First-principles data

crystal  space group  theory  remark  result
Pd3Ni3Sn2  Pmm2  SevenNet-l3i5 (machine-learned potential)  -  cell volume (Z = 1) 120.3 Å³
Ta5Al2C3  R-3m  DFT (PBEsol)  -  volume of the conventional unit cell (hexagonal axes) 405.0 Å³; number of atoms in the cell 30; volume per atom 13.50 Å³
Pb3ZrTi2O9  Pm  DFT (PBEsol)  -  unit-cell volume 198.1 Å³; number of atoms in the cell 15; volume per atom 13.20 Å³
Sc2O  R-3m  r2SCAN+rVV10  -  unit-cell volume (hexagonal axes, Z = 3) 138.7 Å³
Sc4BP2  I4/mmm  DFT (PBEsol)  -  unit-cell volume (Z = 2) 253.5 Å³
GaAl4BAs6  P3m1  revPBE0  -  volume of the conventional unit cell (Z = 1) 258.6 Å³
Ba2ZrTiO6  P4/mmm  PET-OMat-S (machine-learned potential)  -  volume of the unit cell (10 atoms) 142.0 Å³
CaRh6As4  P-6m2  r2SCAN meta-GGA  -  volume of the unit cell 170.7 Å³; number of atoms in the cell 11
delafossite silver indium oxide  -  DFT (PBEsol)  -  volume of the conventional unit cell (hexagonal axes, Z = 3) 175.4 Å³; volume per atom 14.62 Å³
MgZn3V2O8  R-3m  MACE-MPA-0 (machine-learned potential)  -  unit cell volume (hexagonal axes, 42 atoms) 462.8 Å³
AlB3N4  P-6m2  rVV10  -  unit-cell volume (8 atoms) 85.28 Å³
NiAs-type iron monotelluride  -  r2SCAN-L  doubtful  unit-cell volume 76.72 Å³; number of atoms in the cell 4
FeHfF6  R-3m  DFT (PBEsol)  -  cell volume V (hexagonal axes, 24 atoms) 396.3 Å³
Zr2Cr4Zn3N3  C2/c  r2SCAN meta-GGA  -  cell volume V 605.8 Å³; number of formula units Z 4; volume per atom 12.62 Å³
La3SbO7  P-1  r2SCAN meta-GGA  -  unit cell volume (Z = 2) 337.3 Å³
LiNb12C9O6  C2/m  r2SCAN meta-GGA  -  cell volume V 648.5 Å³; number of atoms in the cell 56